r2SCAN+rVV10 run on In₂O₃(100)/BaS(100) finished: minimum interfacial distance = 2.45 angstrom
r2SCAN+rVV10 run on NiAl(110)/LaAsTe(001) finished: minimum interfacial distance = 2.57 angstrom, interfacial dipole energy = 1.04 eV
r2SCAN+rVV10 run on SmRh(100)/BaSrTi₂O₆(110) [perovskite (100)] finished: minimum interfacial distance = 2.36 angstrom, interfacial dipole energy = -0.929 eV
r2SCAN+rVV10 run on WN(101̄2)/Ge(100) finished: minimum interfacial distance = 2.47 angstrom, interfacial dipole energy = -0.00177 eV
r2SCAN+rVV10 run on TiN(100)/Ba₂TiO₄(001) finished: minimum interfacial distance = 2.10 angstrom, interfacial dipole energy = 1.50 eV
r2SCAN+rVV10 run on AuSn(101̄0)/orthorhombic BaTiO₃(100) finished: minimum interfacial distance = 2.13 angstrom, interfacial dipole energy = 0.20 eV
r2SCAN+rVV10 run on MgTa₂O₆(100)/SiO₂(101) (I4̄2d) finished: minimum interfacial distance = 1.65 angstrom
r2SCAN+rVV10 run on Pd(100)/Cu₂ZnGeTe₄(001) finished: minimum interfacial distance = 2.41 angstrom, interfacial dipole energy = -0.21 eV
r2SCAN+rVV10 run on Ni₂B(110)/TlSe(100) finished: minimum interfacial distance = 2.30 angstrom, interfacial dipole energy = -0.34 eV
r2SCAN+rVV10 run on YB₄(100)/CaZn₂As₂(0001) finished: minimum interfacial distance = 2.04 angstrom, interfacial dipole energy = 0.19 eV
r2SCAN+rVV10 run on Co₂Si(001)/NbAs(001) finished: minimum interfacial distance = 2.39 angstrom
r2SCAN+rVV10 run on PtCoO₂(011̄2)/SrTiO₃(110) finished: minimum interfacial distance = 1.86 angstrom, interfacial dipole energy = 1.05 eV